First-principles data

Compound, Space group, Method, Result
Zr4Pd4Cu4Ga2AlIn, I-42m, r²SCAN, unit-cell volume 514.8 Å³; number of formula units Z 2
TlMoF6, Immm, r2SCAN+U, conventional cell volume (Z = 2) 412.5 Å³; volume per atom 25.78 Å³
ScAu2Zn, Fm-3m, HISS, unit cell volume (16 atoms) 280.1 Å³
YRhH6, R-3m, r²SCAN, unit cell volume (hexagonal axes) 201.4 Å³; number of atoms in the cell 24; volume per atom 8.390 Å³
TaCoRh2, P4/mmm, HSE, volume of the unit cell 53.77 Å³; number of formula units Z 1; volume per atom 13.44 Å³
MgRhGa, P-6m2, r²SCAN, volume of the conventional unit cell 47.40 Å³; number of atoms in the cell 3
C49 TiSi2, Cmcm, GGA-PBE, unit cell volume 172.0 Å³; number of formula units Z 4
Pt5SiAs, P4/mmm, HSE, volume of the conventional unit cell 108.1 Å³; number of atoms in the cell 7; volume per atom 15.44 Å³
InGa3O6, R-3, MACE-MPA-0 (machine-learned potential), unit-cell volume (hexagonal axes) 646.5 Å³; number of atoms in the cell 60
Ti4Cr4CN3, I4mm, MACE-MPA-0 (machine-learned potential), unit cell volume 253.2 Å³; number of atoms in the cell 24
NbRh2, Cmcm, r²SCAN, volume of the unit cell (Z = 4) 179.9 Å³; volume per atom 15.00 Å³
Al4SbP3, P21, HISS, unit-cell volume 326.4 Å³; number of formula units Z 2; volume per atom 20.40 Å³
rock-salt HfC, -, r²SCAN, volume of the unit cell 99.92 Å³; number of atoms in the cell 8; volume per atom 12.49 Å³
WC-type NbN, -, GGA-PBEsol, unit-cell volume (Z = 1) 21.68 Å³; volume per atom 10.84 Å³
BaLa2(TeO6)(O2), P-1, r²SCAN, unit cell volume (12 atoms) 219.1 Å³
BaCo2(PO4)2, R-3, r²SCAN, conventional cell volume (hexagonal axes) 473.5 Å³; number of atoms in the cell 39; volume per atom 12.14 Å³
Ca2ThI6, P21/m, r2SCAN+rVV10, unit cell volume (Z = 2) 704.2 Å³
MgPb3Hg2Te6, C2, r²SCAN, cell volume V 986.8 Å³; number of atoms in the cell 24
BaB2C6, Fmm2, r²SCAN, conventional cell volume (36 atoms) 482.4 Å³; volume per atom 13.40 Å³
Sn4SeS3, Pm, r2SCAN+rVV10, unit-cell volume (8 atoms) 202.1 Å³
LiNbO2, P63/mmc, PET-OMat-S (machine-learned potential), unit cell volume (8 atoms) 78.83 Å³
Y2InCu3O6, C2/m, MACE-MPA-0 (machine-learned potential), unit-cell volume (Z = 2) 371.1 Å³; volume per atom 15.46 Å³
Mg4FeRh5, P4/mmm, r²SCAN, cell volume V (Z = 1) 144.5 Å³
Mn5Ni4Zn3O16, P-4m2, PBE+U, unit cell volume (28 atoms) 303.5 Å³; volume per atom 10.84 Å³